First-principles data

Within r2SCAN+rVV10, BaTeSe3 [P21/c] is found to have a main component Vzz of the EFG tensor at Ba of 4.53 ×10²¹ V/m², an EFG asymmetry parameter η at the Ba site of 0.79, a magnitude of e²qQ/h at the Ba site of 25.8 MHz, a maximum barium nuclear quadrupole resonance (NQR) frequency of 14.2 MHz, a main component Vzz of the EFG tensor at Te of -51.7 ×10²¹ V/m² and an EFG asymmetry parameter η at the Te site of 0.26. HfNi5P4 [Immm] was studied in DFT (r2SCAN), where its interband contribution to ε2 at 0.5 eV equals 60, its interband contribution to ε2 at 0.75 eV equals 30, its interband contribution to ε2 at 1 eV equals 25, its interband contribution to ε2 at 1.25 eV equals 21, its interband contribution to ε2 at 1.5 eV equals 17 and its interband contribution to ε2 at 2 eV equals 17.